Q: What does GGA-PBEsol give for Y2Fe2CGe2 in No. 12?
A: The ΔE_f is -0.70 eV atom⁻¹.

Q: What does r²SCAN give for Nb2Ru3Ir3 in No. 47?
A: The zz component of the Nb electric-field-gradient tensor in its principal axis system is 0.76 ×10²¹ V/m², the EFG asymmetry parameter η at the Nb site is 0.79, the Nb quadrupolar coupling constant C_Q (absolute value) is 5.89 MHz and the highest ν_NQR(Nb) is 0.930 MHz.